Calculated properties

Ag2AlBS4 (space group I-4) by r2SCAN+rVV10 → shear modulus 20 GPa, Young's modulus 56 GPa
Ti2Nb2C3Cl2 (space group P-3m1), spin-orbit: if heavy by r2SCAN with the coupling to phonons → Sommerfeld coefficient γ in r2SCAN, with any correction for spin-orbit coupling 14.10 mJ/(mol K²)
(C6H10N2)Br2 (space group P-1) by HSE06 hybrid DFT → computed band gap 4.7 eV
K2W2O7(010) surface (space group P21/c), film thickness 6.9 Å by HSE06 hybrid DFT → mean distance to the nearest neighbour 1.963 Å, distance between the film's outermost nuclei 5.095 Å, shortest distance between two atoms 1.746 Å